Simulation summary

matlockite (PbFCl) (P4/nmm) by r2SCAN => volume of the conventional unit cell 122.3 Å³, number of atoms in the cell 6
Nb2Ta2CN3 (Amm2) by PBEsol => unit-cell volume (16 atoms) 172.5 Å³
SnK2Sb2Se6 (P-3) by r2SCAN+rVV10 => unit cell volume 333.2 Å³, number of atoms in the cell 11
calcium zinc oxide CaZn3O4 (P-43m) by PBEsol => volume of the unit cell 103.3 Å³, number of atoms in the cell 8, volume per atom 12.91 Å³
K4HClBr2 (P2/m) by r2SCAN => unit cell volume 255.8 Å³, number of formula units Z 1
CaLiPO4 (P31c) by r2SCAN => unit cell volume (42 atoms) 485.1 Å³
intermetallic TaNbMo14 (Cmmm) by r2SCAN => unit-cell volume 508.5 Å³, number of formula units Z 2, volume per atom 15.89 Å³
Zn4Sn3GeN8 (P1) by PBEsol => unit-cell volume 205.5 Å³, number of formula units Z 1, volume per atom 12.84 Å³
yttrium scandium oxide YScO3 (Pmn21) by r2SCAN => cell volume 233.1 Å³, number of formula units Z 4, volume per atom 11.66 Å³
α-cristobalite SiO2 by HSE06 => cell volume (12 atoms) 181.8 Å³
potassium iridium selenide KIrSe2 (R3m) by HSE06 => conventional cell volume (hexagonal axes) 276.0 Å³, number of atoms in the cell 12
ruthenium vanadium oxide RuV2O6 (P42/mnm) by r2SCAN+U => unit cell volume 182.0 Å³, number of formula units Z 2
B8NAs4Sb3 (P3m1) by PBEsol => unit cell volume (16 atoms) 229.7 Å³
Ag9Au (P4/mmm) by GFN1-xTB (tight binding) => volume of the unit cell (Z = 1) 189.9 Å³
Be4CuBTe6 (C222) by r2SCAN+rVV10 => conventional cell volume 529.4 Å³, number of atoms in the cell 24
intermetallic FeIrMnGa (F-43m) by r2SCAN => unit cell volume (Z = 4) 216.5 Å³, volume per atom 13.53 Å³
A15 AlMo3 (Pm-3n) by PBEsol => conventional cell volume 119.0 Å³, number of atoms in the cell 8, volume per atom 14.88 Å³
LuPO4 (I41/a) by PBEsol => unit cell volume (24 atoms) 248.5 Å³, volume per atom 10.35 Å³
ScSAt (Pmmn) by r2SCAN+rVV10 => unit cell volume 184.6 Å³, number of atoms in the cell 6, volume per atom 30.77 Å³
cadmium tantalum fluoride CdTaF7 (Cmcm) by r2SCAN => volume of the unit cell (36 atoms) 607.7 Å³
L12 Co3V by LDA => unit-cell volume 40.51 Å³, number of atoms in the cell 4
In4MnMgSe7S (Cm) by PET-OMat-S (machine-learned potential) => conventional cell volume (28 atoms) 731.3 Å³, volume per atom 26.12 Å³
nickel selenide NiSe2 (P63mc) by HSE06+D3(BJ) => conventional cell volume 104.3 Å³, number of formula units Z 2, volume per atom 17.38 Å³
magnesium silicide MgSi2 (R-3m) by PBEsol => unit cell volume (hexagonal axes) 170.9 Å³, number of formula units Z 3